First-principles data

With r²SCAN + SOC, we obtain for holes in ordered ZnSe0.8S0.2 in R3m a thermopower S with 1e+18 carriers/cm³ at 300 K of 442 μV K⁻¹, a thermopower S with 1e+19 carriers/cm³ at 300 K of 252 μV K⁻¹, a thermopower S with 1e+20 carriers/cm³ at 300 K of 106 μV K⁻¹ and a thermopower S with 1e+21 carriers/cm³ at 300 K of 44 μV K⁻¹. Calculations on electrons in ordered Mg0.5Zn0.5O in Pmc21 with HSE06 + SOC yield a thermopower S with 1e+18 carriers/cm³ at 300 K of -347 μV K⁻¹, a thermopower S with 1e+19 carriers/cm³ at 300 K of -163 μV K⁻¹ and a thermopower S with 1e+20 carriers/cm³ at 300 K of -45 μV K⁻¹. Calculations on electrons in BaHI in P4/nmm with HSE06 + SOC yield a thermopower S with 1e+18 carriers/cm³ at 300 K of -401 μV K⁻¹, a thermopower S with 1e+19 carriers/cm³ at 300 K of -211 μV K⁻¹ and a thermopower S with 1e+20 carriers/cm³ at 300 K of -67 μV K⁻¹. With HSE06 + SOC, we obtain for electrons in CuAlTeS in Cc a thermopower S with 1e+18 carriers/cm³ at 300 K of -427 μV K⁻¹, a thermopower S with 1e+19 carriers/cm³ at 300 K of -259 μV K⁻¹, a thermopower S with 1e+20 carriers/cm³ at 300 K of -122 μV K⁻¹ and a thermopower S with 1e+21 carriers/cm³ at 300 K of -34 μV K⁻¹.